Calculated properties

Formula  Symmetry  System  Theory  Remark  Result
manganese(II) selenite (MnSeO3)  P2₁/c, #14  -  r²SCAN+U  -  phonon entropy S_ph(50 K) 13.5 J/(mol K); phonon entropy S_ph(100 K) 39.0 J/(mol K); phonon entropy S_ph(200 K) 84.5 J/(mol K); phonon entropy S_ph(298 K) 120.5 J/(mol K); phonon entropy S_ph(600 K) 195.5 J/(mol K); phonon entropy S_ph(1000 K) 256.5 J/(mol K)
La₃BeAlS₇  P6₃, #173  -  DFT-r2SCAN  -  molar heat capacity at constant volume at 50 K 66 J/(mol K); molar heat capacity at constant volume at 100 K 154 J/(mol K); molar heat capacity at constant volume at 200 K 239 J/(mol K); molar heat capacity at constant volume at 298 K 268 J/(mol K); molar heat capacity at constant volume at 600 K 290 J/(mol K); molar heat capacity at constant volume at 1000 K 296 J/(mol K)
ZrRuC  P-62m  -  PBEsol+DMFT  -  coefficient of the T-linear term in the electronic heat capacity 3.744 mJ/(mol K²)
Nb2SiC  P63/mmc  -  PBEsol+DMFT  -  coefficient of the T-linear term in the electronic heat capacity 3.236 mJ/(mol K²)
Ti₅Si₄  Pnma, #62  -  r²SCAN, harmonic, at constant volume  -  C_V(298 K) from r2SCAN harmonic phonons 190.8 J/(mol K)
KZn₂(BO₃)Br₂  R32, #155  -  DFT-r2SCAN  -  phonon entropy S_ph(50 K) 47.7 J/(mol K); phonon entropy S_ph(100 K) 110.7 J/(mol K); phonon entropy S_ph(200 K) 203.4 J/(mol K); phonon entropy S_ph(298 K) 269.1 J/(mol K); phonon entropy S_ph(600 K) 402.3 J/(mol K); phonon entropy S_ph(1000 K) 510.3 J/(mol K)
cadmium diarsenide (CdAs2)  I4₁22, #98  at 1.5 GPa  PET-OMAD-S (machine-learned potential)  -  lowest zone-centre optic mode frequency (negative when imaginary) 42.70 cm⁻¹; direction-averaged CLTE at 300 K 7.563 ×10⁻⁶ K⁻¹; Gruneisen gamma at 300 K 0.641; constant-pressure heat capacity (Cp) at 300 K 71.64 J/(mol K); standard entropy at 298.15 K 120.93 J/(mol K)
Ho₂Pt  Pnma, #62  -  DFT-r2SCAN  4f levels left out  energy above the hull (EAH) 0.0 meV per atom; DOS(E_F) 0.86 per eV per atom; bare Sommerfeld coefficient 6.12 mJ/(mol K²); density ρ 11.97 g cm⁻³; spin-orbit-corrected formation energy per atom -1.063 eV atom⁻¹